Calculations on BaSrMgCl6 (P-31c, #163) with r2SCAN+rVV10 shifted to the HSE06 gap yield a direct absorption onset at α = 1 μm⁻¹ of 6.93 eV, a theoretical onset energy in excess of the band gap Eg of 0.21 eV, a direct absorption onset at α = 10 μm⁻¹ of 7.39 eV, a direct absorption coefficient at 589 nm of 0.00 per μm and an ideal solar cell efficiency η (thickness L = 0.5 μm, direct absorption) of 0.0 %.
Calculations on NaBi(SeO4)2 (C2/m, #12) with r2SCAN shifted to the HSE06 gap yield a direct absorption onset at α = 1 μm⁻¹ of 4.95 eV, a theoretical onset energy in excess of the band gap Eg of 0.32 eV, a direct absorption onset at α = 10 μm⁻¹ of 5.24 eV, a direct absorption coefficient at 589 nm of 0.00 per μm and an ideal solar cell efficiency η (thickness L = 0.5 μm, direct absorption) of 0.0 %.
Calculations on C21H14F2O2 (P-1) with r2SCAN+rVV10 shifted to the HSE06 gap yield a direct absorption onset at α = 1 μm⁻¹ of 3.15 eV, a theoretical onset energy in excess of the band gap Eg of 0.06 eV, a direct absorption onset at α = 10 μm⁻¹ of 3.18 eV, a direct absorption coefficient at 589 nm of 0.00 per μm and an ideal solar cell efficiency η (thickness L = 0.5 μm, direct absorption) of 3.0 %.
With r2SCAN+rVV10 shifted to the HSE06 gap, we obtain for NaPb2ICl4 (C2/m, #12) a direct absorption onset at α = 1 μm⁻¹ of 3.70 eV, a theoretical onset energy in excess of the band gap Eg of 0.14 eV, a direct absorption onset at α = 10 μm⁻¹ of 4.08 eV, a direct absorption coefficient at 589 nm of 0.00 per μm and an ideal solar cell efficiency η (thickness L = 0.5 μm, direct absorption) of 0.6 %.
With r2SCAN+U shifted to the HSE06 gap, we obtain for NiSnO3 (R3c) a direct absorption onset at α = 1 μm⁻¹ of 3.61 eV, a theoretical onset energy in excess of the band gap Eg of 0.66 eV, a direct absorption onset at α = 10 μm⁻¹ of 4.66 eV, a direct absorption coefficient at 589 nm of 0.00 per μm and an ideal solar cell efficiency η (thickness L = 0.5 μm, direct absorption) of 1.7 %.
With r2SCAN+rVV10 shifted to the HSE06 gap, we obtain for RbSrPuCl6 (P-31c, #163) a direct absorption onset at α = 1 μm⁻¹ of 6.09 eV, a theoretical onset energy in excess of the band gap Eg of 2.38 eV, a direct absorption onset at α = 10 μm⁻¹ of 6.34 eV, a direct absorption coefficient at 589 nm of 0.00 per μm and an ideal solar cell efficiency η (thickness L = 0.5 μm, direct absorption) of 0.0 %.
Calculations on Dy2Si2O7 (P-1, #2) with r2SCAN shifted to the HSE06 gap (remark: 4f levels left out) yield a direct absorption onset at α = 1 μm⁻¹ of 7.00 eV, a theoretical onset energy in excess of the band gap Eg of 0.53 eV, a direct absorption onset at α = 10 μm⁻¹ of 7.67 eV, a direct absorption coefficient at 589 nm of 0.00 per μm and an ideal solar cell efficiency η (thickness L = 0.5 μm, direct absorption) of 0.0 %.
With r2SCAN+rVV10 shifted to the HSE06 gap, we obtain for RbPbNbS4 (P21/m, #11) a direct absorption onset at α = 1 μm⁻¹ of 3.12 eV, a theoretical onset energy in excess of the band gap Eg of 0.18 eV, a direct absorption onset at α = 10 μm⁻¹ of 3.26 eV, a direct absorption coefficient at 589 nm of 0.00 per μm and an ideal solar cell efficiency η (thickness L = 0.5 μm, direct absorption) of 3.0 %.
Calculations on GdTiSbO6 (P312, #149) with r2SCAN shifted to the HSE06 gap yield a direct absorption onset at α = 1 μm⁻¹ of 4.91 eV, a theoretical onset energy in excess of the band gap Eg of 0.30 eV, a direct absorption onset at α = 10 μm⁻¹ of 5.21 eV, a direct absorption coefficient at 589 nm of 0.00 per μm and an ideal solar cell efficiency η (thickness L = 0.5 μm, direct absorption) of 0.0 %.
With r2SCAN+rVV10 shifted to the HSE06 gap, we obtain for C12H9ClN4OS (P-1, #2) a direct absorption onset at α = 1 μm⁻¹ of 3.13 eV, a theoretical onset energy in excess of the band gap Eg of 0.03 eV, a direct absorption onset at α = 10 μm⁻¹ of 3.70 eV, a direct absorption coefficient at 589 nm of 0.00 per μm and an ideal solar cell efficiency η (thickness L = 0.5 μm, direct absorption) of 2.0 %.
Calculations on Cs3IO5 (Cmcm, #63) with r2SCAN shifted to the HSE06 gap yield a direct absorption onset at α = 1 μm⁻¹ of 4.77 eV, a theoretical onset energy in excess of the band gap Eg of 0.79 eV, a direct absorption onset at α = 10 μm⁻¹ of 5.34 eV, a direct absorption coefficient at 589 nm of 0.00 per μm and an ideal solar cell efficiency η (thickness L = 0.5 μm, direct absorption) of 0.0 %.
With r2SCAN+rVV10 shifted to the HSE06 gap, we obtain for r-BN a direct absorption onset at α = 1 μm⁻¹ of 6.11 eV, a theoretical onset energy in excess of the band gap Eg of 0.71 eV, a direct absorption onset at α = 10 μm⁻¹ of 6.11 eV, a direct absorption coefficient at 589 nm of 0.00 per μm and an ideal solar cell efficiency η (thickness L = 0.5 μm, direct absorption) of 0.0 %.
Calculations on NH4ZrF5·H2O (P21/c) with r2SCAN+rVV10 shifted to the HSE06 gap yield a direct absorption onset at α = 1 μm⁻¹ of 8.12 eV, a theoretical onset energy in excess of the band gap Eg of 0.03 eV, a direct absorption onset at α = 10 μm⁻¹ of 8.20 eV, a direct absorption coefficient at 589 nm of 0.00 per μm and an ideal solar cell efficiency η (thickness L = 0.5 μm, direct absorption) of 0.0 %.
Calculations on NiV2O6 (C2/c) with r2SCAN+U shifted to the HSE06 gap yield a direct absorption onset at α = 1 μm⁻¹ of 3.94 eV, a theoretical onset energy in excess of the band gap Eg of 0.02 eV, a direct absorption onset at α = 10 μm⁻¹ of 4.08 eV, a direct absorption coefficient at 589 nm of 0.00 per μm and an ideal solar cell efficiency η (thickness L = 0.5 μm, direct absorption) of 0.1 %.
Calculations on C16H11ClN2O4 (P-1, #2) with r2SCAN+rVV10 shifted to the HSE06 gap yield a direct absorption onset at α = 1 μm⁻¹ of 3.18 eV, a theoretical onset energy in excess of the band gap Eg of 0.09 eV, a direct absorption onset at α = 10 μm⁻¹ of 3.87 eV, a direct absorption coefficient at 589 nm of 0.00 per μm and an ideal solar cell efficiency η (thickness L = 0.5 μm, direct absorption) of 2.8 %.
Calculations on Ca2GaSbO6 (P21/c, #14) with r2SCAN shifted to the HSE06 gap yield a direct absorption onset at α = 1 μm⁻¹ of 4.63 eV, a theoretical onset energy in excess of the band gap Eg of 0.35 eV, a direct absorption onset at α = 10 μm⁻¹ of 5.02 eV, a direct absorption coefficient at 589 nm of 0.00 per μm and an ideal solar cell efficiency η (thickness L = 0.5 μm, direct absorption) of 0.0 %.
With r2SCAN shifted to the HSE06 gap, we obtain for TlInMo2O8 (Pnma, #62) a direct absorption onset at α = 1 μm⁻¹ of 5.01 eV, a theoretical onset energy in excess of the band gap Eg of 0.13 eV, a direct absorption onset at α = 10 μm⁻¹ of 5.36 eV, a direct absorption coefficient at 589 nm of 0.00 per μm and an ideal solar cell efficiency η (thickness L = 0.5 μm, direct absorption) of 0.0 %.
Calculations on Zn2CoWO6 (R3, #146) with r2SCAN+U shifted to the HSE06 gap yield a direct absorption onset at α = 1 μm⁻¹ of 3.49 eV, a theoretical onset energy in excess of the band gap Eg of 0.15 eV, a direct absorption onset at α = 10 μm⁻¹ of 3.80 eV, a direct absorption coefficient at 589 nm of 0.00 per μm and an ideal solar cell efficiency η (thickness L = 0.5 μm, direct absorption) of 1.4 %.
Calculations on BaBi2O6 (P-31m, #162) with r2SCAN shifted to the HSE06 gap yield a direct absorption onset at α = 1 μm⁻¹ of 3.28 eV, a theoretical onset energy in excess of the band gap Eg of 0.46 eV, a direct absorption onset at α = 10 μm⁻¹ of 3.57 eV, a direct absorption coefficient at 589 nm of 0.00 per μm and an ideal solar cell efficiency η (thickness L = 0.5 μm, direct absorption) of 2.9 %.
Calculations on KNi3(PO4)(P2O7) (P21/c, #14) with r2SCAN+U shifted to the HSE06 gap yield a direct absorption onset at α = 1 μm⁻¹ of 5.46 eV, a theoretical onset energy in excess of the band gap Eg of 0.05 eV, a direct absorption onset at α = 10 μm⁻¹ of 5.82 eV, a direct absorption coefficient at 589 nm of 0.00 per μm and an ideal solar cell efficiency η (thickness L = 0.5 μm, direct absorption) of 0.0 %.
With r2SCAN shifted to the HSE06 gap + spin-orbit coupling, we obtain for hexagonal close-packed Xe a direct absorption onset at α = 1 μm⁻¹ of 6.97 eV, a theoretical onset energy in excess of the band gap Eg of 0.01 eV, a direct absorption onset at α = 10 μm⁻¹ of 8.11 eV, a direct absorption coefficient at 589 nm of 0.00 per μm and an ideal solar cell efficiency η (thickness L = 0.5 μm, direct absorption) of 0.0 %.
With r2SCAN shifted to the HSE06 gap, we obtain for CaMgSe2 (R3m, #160) a direct absorption onset at α = 1 μm⁻¹ of 3.43 eV, a theoretical onset energy in excess of the band gap Eg of 0.38 eV, a direct absorption onset at α = 10 μm⁻¹ of 3.56 eV, a direct absorption coefficient at 589 nm of 0.00 per μm and an ideal solar cell efficiency η (thickness L = 0.5 μm, direct absorption) of 1.4 %.
Calculations on C10H12ClCuNO4 (P-1, #2) with r2SCAN+rVV10 shifted to the HSE06 gap yield a direct absorption onset at α = 1 μm⁻¹ of 4.48 eV, a theoretical onset energy in excess of the band gap Eg of 0.33 eV, a direct absorption onset at α = 10 μm⁻¹ of 4.53 eV, a direct absorption coefficient at 589 nm of 0.00 per μm and an ideal solar cell efficiency η (thickness L = 0.5 μm, direct absorption) of 0.0 %.
With r2SCAN shifted to the HSE06 gap, we obtain for SrZn2Ti2O7 (Imm2, #44) a direct absorption onset at α = 1 μm⁻¹ of 4.84 eV, a theoretical onset energy in excess of the band gap Eg of 0.67 eV, a direct absorption onset at α = 10 μm⁻¹ of 4.89 eV, a direct absorption coefficient at 589 nm of 0.00 per μm and an ideal solar cell efficiency η (thickness L = 0.5 μm, direct absorption) of 0.0 %.
With r2SCAN shifted to the HSE06 gap, we obtain for Tl3NbO4 (Imm2) a direct absorption onset at α = 1 μm⁻¹ of 3.82 eV, a theoretical onset energy in excess of the band gap Eg of 0.47 eV, a direct absorption onset at α = 10 μm⁻¹ of 3.92 eV, a direct absorption coefficient at 589 nm of 0.00 per μm and an ideal solar cell efficiency η (thickness L = 0.5 μm, direct absorption) of 0.2 %.
With r2SCAN+rVV10 shifted to the HSE06 gap, we obtain for C12H18CdN10O10P2 (P-1, #2) a direct absorption onset at α = 1 μm⁻¹ of 4.37 eV, a theoretical onset energy in excess of the band gap Eg of 0.07 eV, a direct absorption onset at α = 10 μm⁻¹ of 4.55 eV, a direct absorption coefficient at 589 nm of 0.00 per μm and an ideal solar cell efficiency η (thickness L = 0.5 μm, direct absorption) of 0.0 %.
With r2SCAN shifted to the HSE06 gap, we obtain for Gd2OSeF2 (P63/m) a direct absorption onset at α = 1 μm⁻¹ of 3.81 eV, a theoretical onset energy in excess of the band gap Eg of 0.04 eV, a direct absorption onset at α = 10 μm⁻¹ of 4.25 eV, a direct absorption coefficient at 589 nm of 0.00 per μm and an ideal solar cell efficiency η (thickness L = 0.5 μm, direct absorption) of 0.2 %.
Calculations on C10H10O4 (P-1) with r2SCAN+rVV10 shifted to the HSE06 gap yield a direct absorption onset at α = 1 μm⁻¹ of 4.51 eV, a theoretical onset energy in excess of the band gap Eg of 0.01 eV, a direct absorption onset at α = 10 μm⁻¹ of 4.60 eV, a direct absorption coefficient at 589 nm of 0.00 per μm and an ideal solar cell efficiency η (thickness L = 0.5 μm, direct absorption) of 0.0 %.
With r2SCAN+rVV10 shifted to the HSE06 gap, we obtain for Cs3LaBi2O6 (P-3m1) a direct absorption onset at α = 1 μm⁻¹ of 4.07 eV, a theoretical onset energy in excess of the band gap Eg of 0.05 eV, a direct absorption onset at α = 10 μm⁻¹ of 4.15 eV, a direct absorption coefficient at 589 nm of 0.00 per μm and an ideal solar cell efficiency η (thickness L = 0.5 μm, direct absorption) of 0.0 %.
With r2SCAN+rVV10 shifted to the HSE06 gap, we obtain for PdS2O6F2 (P-3) a direct absorption onset at α = 1 μm⁻¹ of 4.28 eV, a theoretical onset energy in excess of the band gap Eg of 0.79 eV, a direct absorption onset at α = 10 μm⁻¹ of 4.53 eV, a direct absorption coefficient at 589 nm of 0.00 per μm and an ideal solar cell efficiency η (thickness L = 0.5 μm, direct absorption) of 0.0 %.
With r2SCAN+rVV10 shifted to the HSE06 gap, we obtain for Cs2LiBaBr5 (Cmc21, #36) a direct absorption onset at α = 1 μm⁻¹ of 5.69 eV, a theoretical onset energy in excess of the band gap Eg of 0.22 eV, a direct absorption onset at α = 10 μm⁻¹ of 6.33 eV, a direct absorption coefficient at 589 nm of 0.00 per μm and an ideal solar cell efficiency η (thickness L = 0.5 μm, direct absorption) of 0.0 %.
Calculations on FrAuS (Cmcm) with r2SCAN+rVV10 shifted to the HSE06 gap yield a direct absorption onset at α = 1 μm⁻¹ of 2.95 eV, a theoretical onset energy in excess of the band gap Eg of 0.35 eV, a direct absorption onset at α = 10 μm⁻¹ of 4.02 eV, a direct absorption coefficient at 589 nm of 0.00 per μm and an ideal solar cell efficiency η (thickness L = 0.5 μm, direct absorption) of 4.6 %.